Calculated properties

[r²SCAN] V₂NiPd₃ (Pmm2): net magnetization = 0.0 μB per atom
[r²SCAN] LiMg₆Rh₂ (P4₂/mnm): net magnetization = 0.0 μB per atom
[r²SCAN] Lu3MgZrN5 (Cm): net magnetization = 0.0 μB per atom
[r²SCAN] Zr2NbPt9 (P4/mmm): net magnetization = 0.0 μB per atom